First-principles data

Calculations on HgSiTe [Pmn2_1] with r2SCAN yield a unit cell volume (6 atoms) of 170.7 Å³.